First-principles data

1. Sn$_3$AuCa$_3$Ge$_2$ [P$\bar{6}$2m, hexagonal], (10$\bar{1}$0) facet, thickness t = 6.5 Å: HSE06 electronic DOS in a window of about ±0.2 eV centered on the Fermi energy 0.195 states/eV per atom
2. Ga$_6$AuCa [P4/mmm, tetragonal], external pressure of 5 GPa: PBEsol electronic DOS in a window of about ±0.2 eV centered on the Fermi energy 0.236 states/eV per atom